Compound  Space group  Theory  Result
TaFeAl  Imma  r2SCAN  sizes of spin moments (with spin-orbit coupling, Fe) 2.25 μB
Ca₂YbSbO₆  Pc  r2SCAN  sizes of spin moments (with spin-orbit coupling, Yb) 0.85 μB; net spin moment (with spin-orbit coupling) 0.92 μB per formula unit
CuCm₂(SO₄)₂(TeO₃)₂  P-1  r2SCAN  sizes of spin moments (with spin-orbit coupling, Cu) 0.69 μB; sizes of spin moments (with spin-orbit coupling, Cm) 6.28 μB
MnCo₅Pt₆  P2/m  r2SCAN  sizes of spin moments (with spin-orbit coupling, Mn) 3.87 μB; sizes of spin moments (with spin-orbit coupling, Co) 2.21 μB; sizes of spin moments (with spin-orbit coupling, Pt) 0.35 μB; net spin moment (with spin-orbit coupling) 16.42 μB per formula unit
Ba₆PtRu₂O₁₂Cl₂  P-3m1  r2SCAN  sizes of spin moments (with spin-orbit coupling, Ru) 1.41 μB
Cs₃Rb₂PuF₉  P-3m1  r2SCAN  sizes of spin moments (with spin-orbit coupling, Pu) 3.34 μB; net spin moment (with spin-orbit coupling) 3.84 μB per formula unit
KCuTiTeSe₂  Cmcm  r2SCAN+rVV10  sizes of spin moments (with spin-orbit coupling, Ti) 0.19 μB
ZrNi4Sb  F-43m  r2SCAN  sizes of spin moments (with spin-orbit coupling, Ni) 0.35 μB; net spin moment (with spin-orbit coupling) 1.06 μB per formula unit
AgSb2F12  P-1  r2SCAN+rVV10  sizes of spin moments (with spin-orbit coupling, Ag) 0.62 μB
Ba₂NpN₃  Cmme  r2SCAN  sizes of spin moments (with spin-orbit coupling, Np) 1.26 μB
TlPu₃Br₈  R-3m  r2SCAN+rVV10  sizes of spin moments (with spin-orbit coupling, Pu) 5.12 μB; net spin moment (with spin-orbit coupling) 16.58 μB per formula unit
PuMg2Bi2  P-3m1  r2SCAN+rVV10  sizes of spin moments (with spin-orbit coupling, Pu) 5.31 μB; net spin moment (with spin-orbit coupling) 5.87 μB per formula unit
Rb₂AcUTe₄  P2/m  r2SCAN+rVV10  sizes of spin moments (with spin-orbit coupling, U) 2.69 μB; net spin moment (with spin-orbit coupling) 2.89 μB per formula unit
La₂AuGe  Fm-3m  r2SCAN  sizes of spin moments (with spin-orbit coupling, La) 0.19 μB; net spin moment (with spin-orbit coupling) 0.80 μB per formula unit
Zr5Fe4Au  P4/mmm  r2SCAN  sizes of spin moments (with spin-orbit coupling, Fe) 1.98 μB
Tl₂AgBrCl₃  Amm2  r2SCAN+rVV10  sizes of spin moments (with spin-orbit coupling, Ag) 0.32 μB
YbCo₂Ge₂  I4/mmm  r2SCAN  sizes of spin moments (with spin-orbit coupling, Co) 0.47 μB; net spin moment (with spin-orbit coupling) 0.10 μB per formula unit
PuCl₆  R-3  r2SCAN+rVV10  sizes of spin moments (with spin-orbit coupling, Pu) 2.56 μB; net spin moment (with spin-orbit coupling) 1.89 μB per formula unit
TlUGeO₅  C2/c  r2SCAN+U  sizes of spin moments (with spin-orbit coupling, U) 0.83 μB
SrEuAg2Sb2  P-3m1  r2SCAN+rVV10  sizes of spin moments (with spin-orbit coupling, Eu) 6.87 μB
MnAgAuZn  F-43m  r2SCAN  sizes of spin moments (with spin-orbit coupling, Mn) 4.18 μB; net spin moment (with spin-orbit coupling) 4.26 μB per formula unit
MnTa₂Se₅  Cmcm  r2SCAN+rVV10  sizes of spin moments (with spin-orbit coupling, Mn) 3.61 μB; sizes of spin moments (with spin-orbit coupling, Ta) 0.30 μB; net spin moment (with spin-orbit coupling) 3.08 μB per formula unit
PuI₂  P6₃mc  r2SCAN+rVV10  sizes of spin moments (with spin-orbit coupling, Pu) 5.23 μB; net spin moment (with spin-orbit coupling) 5.86 μB per formula unit
LaPu₄S₅  C2/m  r2SCAN  sizes of spin moments (with spin-orbit coupling, Pu) 4.76 μB
Rb₃PbNp₂O₉  P-3m1  r2SCAN  sizes of spin moments (with spin-orbit coupling, Np) 1.10 μB
Tl₉CmTe₆  I4/m  r2SCAN+rVV10  sizes of spin moments (with spin-orbit coupling, Cm) 6.68 μB
Tl₂ReF₇  C2/c  r2SCAN  sizes of spin moments (with spin-orbit coupling, Re) 0.95 μB; net spin moment (with spin-orbit coupling) 1.96 μB per formula unit
Na₃EuI₆  C2  r2SCAN+rVV10  sizes of spin moments (with spin-orbit coupling, Eu) 6.45 μB
Co2NiIrAl4  R-3m  r2SCAN  sizes of spin moments (with spin-orbit coupling, Co) 1.17 μB; sizes of spin moments (with spin-orbit coupling, Ni) 0.16 μB
Fe₄SnP₁₂  Im-3  r2SCAN  sizes of spin moments (with spin-orbit coupling, Fe) 0.69 μB
LiUBr₆  C2  r2SCAN+rVV10  sizes of spin moments (with spin-orbit coupling, U) 1.09 μB
RbAuUTe₃  Cmcm  r2SCAN+rVV10  sizes of spin moments (with spin-orbit coupling, U) 2.09 μB